DFT results

Formula, Space group, Theory, Remark, Result
LiYI4, P2/m, rev-vdW-DF2, -, volume of the conventional unit cell 219.5 Å³; number of atoms in the cell 6
AuAlSiSe4, I-4, HISS, -, volume of the conventional unit cell 335.6 Å³; number of atoms in the cell 14; volume per atom 23.97 Å³
YIn2AlSe6, C2/c, r2SCAN+rVV10, -, volume of the conventional unit cell (40 atoms) 1118 Å³; volume per atom 27.94 Å³
body-centered cubic Rb, -, DFT (r2SCAN), -, volume of the conventional unit cell (2 atoms) 189.1 Å³; volume per atom 94.56 Å³
PbCuIrO5, C2/m, r2SCAN+U, -, volume of the conventional unit cell 379.5 Å³; number of formula units Z 4
AuCuSnIn, P3m1, DFT-PBE, -, volume of the conventional unit cell (4 atoms) 84.93 Å³
ZrPdHg2, P4/mmm, mBEEF, -, volume of the conventional unit cell (4 atoms) 78.03 Å³; volume per atom 19.51 Å³
Mg4Pd3In, P4/mmm, DFT (r2SCAN), -, volume of the conventional unit cell (Z = 1) 136.4 Å³
Ta2Nb4Mo5W, Cm, DFT-PBEsol, -, volume of the conventional unit cell 391.6 Å³; number of atoms in the cell 24
CsKNaH3, P21/m, DFT (r2SCAN), -, volume of the conventional unit cell 267.0 Å³; number of atoms in the cell 12
MgZnO2, P-1, rigid-ion Morse (force field), -, volume of the conventional unit cell (16 atoms) 148.6 Å³
TiMoCo10, R-3, SevenNet-l3i5 (machine-learned potential), -, volume of the conventional unit cell (hexagonal axes) 410.5 Å³; number of atoms in the cell 36; volume per atom 11.40 Å³
Ba2GaAsP, Pmmn, SevenNet-0 (machine-learned potential), -, volume of the conventional unit cell 312.2 Å³; number of formula units Z 2
bcc Ca, -, PBE+D3, -, volume of the conventional unit cell 88.43 Å³; number of atoms in the cell 2
InAlSb2, P-4m2, PET-MAD-S 1.6+D3(BJ) (machine-learned potential), -, volume of the conventional unit cell (4 atoms) 126.4 Å³
NiRuSb6, C2/m, DFT (r2SCAN), -, volume of the conventional unit cell (32 atoms) 786.2 Å³
Sc6As5Se, C2/m, DFT (r2SCAN), -, volume of the conventional unit cell (Z = 2) 491.5 Å³; volume per atom 20.48 Å³
In3GaP4, R3m, DFT-PBE, -, "volume of the conventional unit cell (hexagonal axes, 24 atoms) 601.1 Å³"
Sc5HfN4, C2/m, r2SCAN+rVV10, -, volume of the conventional unit cell (Z = 2) 277.6 Å³
TlAgGeTe3, P4/mcc, DFT (r2SCAN), -, volume of the conventional unit cell 1611 Å³; number of formula units Z 8
wurtzite ZnO, -, BEEF-vdW, -, volume of the conventional unit cell 50.08 Å³; number of atoms in the cell 4
GdPtAs, P63mc, DFT (r2SCAN), -, volume of the conventional unit cell 124.0 Å³; number of atoms in the cell 6
KH2I, Pmmn, HSE06+D3, -, volume of the conventional unit cell 233.1 Å³; number of atoms in the cell 8
SrNiSnGe2, I4mm, hybrid DFT (HSE06), -, volume of the conventional unit cell 208.2 Å³; number of formula units Z 2; volume per atom 20.82 Å³
SrMg2Zn2, I4/mmm, HISS, -, volume of the conventional unit cell (Z = 2) 248.2 Å³
Ba2CN2BrCl, Cm, DFT-PBEsol, -, volume of the conventional unit cell (14 atoms) 349.2 Å³
PbHfO3, I4/mcm, DFT-PBEsol, -, volume of the conventional unit cell (Z = 4) 273.0 Å³
In3Ga2P3As2, Imm2, SevenNet-l3i5 (machine-learned potential), -, volume of the conventional unit cell (20 atoms) 505.7 Å³; volume per atom 25.29 Å³
Ca2LuF7, Aem2, DFT (r2SCAN), -, volume of the conventional unit cell (Z = 4) 503.6 Å³
TaIn3, I4/mmm, optB88-vdW, -, volume of the conventional unit cell (8 atoms) 171.7 Å³
B2 CoZr, Pm-3m, MACE-MPA-0 (machine-learned potential), not the ground state, volume of the conventional unit cell 32.57 Å³; number of formula units Z 1
Pb3V2O8, C2/c, r2SCAN+rVV10, -, volume of the conventional unit cell (52 atoms) 778.4 Å³; volume per atom 14.97 Å³